Computed values

Compound & Space group & Theory & Result \\
\hline
V4ZrS10 & P-3m1 & r2SCAN+rVV10 & volume of the conventional unit cell (Z = 1) 278.7 Å³ \\
GeBrCl & P3m1, #156 & r2SCAN+D4 & volume of the conventional unit cell 83.85 Å³; number of formula units Z 1; volume per atom 27.95 Å³ \\
GaMn6ZrSi5 & P-6m2, #187 & optPBE-vdW & volume of the conventional unit cell 172.5 Å³; number of formula units Z 1; volume per atom 13.27 Å³ \\
Pd2Co8Ni & C2/m & PET-OMat-S (machine-learned potential) & volume of the conventional unit cell (Z = 2) 258.6 Å³ \\
In2NSb & P3m1, #156 & SevenNet-l3i5 (machine-learned potential) & volume of the conventional unit cell 99.62 Å³; number of formula units Z 1; volume per atom 24.91 Å³ \\
ZrPtZn & Pnma & r2SCAN meta-GGA & volume of the conventional unit cell (12 atoms) 209.0 Å³; volume per atom 17.42 Å³ \\
Ta5Ru6Ga & Immm & r2SCAN meta-GGA & volume of the conventional unit cell (Z = 2) 367.7 Å³ \\
Ru2YB2 & Fddd, #70 & r2SCAN meta-GGA & volume of the conventional unit cell (40 atoms) 570.4 Å³ \\
ZrBa6S8 & Fm-3m, #225 & r2SCAN+rVV10 & volume of the conventional unit cell 1962 Å³; number of formula units Z 4; volume per atom 32.70 Å³ \\
ZnMg3O4 & Cmmm, #65 & r2SCANh & volume of the conventional unit cell 149.1 Å³; number of formula units Z 2 \\
Li6SnGe & P4/mmm & r2SCAN meta-GGA & volume of the conventional unit cell (8 atoms) 130.8 Å³; volume per atom 16.35 Å³ \\
CdCa2NSb & P4/mmm, #123 & optB86b-vdW & volume of the conventional unit cell (Z = 1) 106.7 Å³ \\
calcite LuBO3 & R-3c & vdW-DF-cx & volume of the conventional unit cell (hexagonal axes, 30 atoms) 338.3 Å³; volume per atom 11.28 Å³ \\
HfPbSrBaO6 & F-43m, #216 & MACE-MPA-0 (machine-learned potential) & volume of the conventional unit cell 608.9 Å³; number of atoms in the cell 40 \\
AlGaBAs3 & Imm2, #44 & r2SCAN meta-GGA & volume of the conventional unit cell (Z = 2) 235.4 Å³ \\
AlBAs2 & R3m & GGA-PBEsol & volume of the conventional unit cell (hexagonal axes, Z = 3) 218.1 Å³ \\